Computed values

α-SrGeO3 / r²SCAN / vibrational entropy at 50 K 9.0 J/(mol K) / vibrational entropy at 100 K 33.0 J/(mol K) / vibrational entropy at 200 K 78.5 J/(mol K) / vibrational entropy at 298 K 113.5 J/(mol K) / vibrational entropy at 600 K 188.5 J/(mol K) / vibrational entropy at 1000 K 249.0 J/(mol K)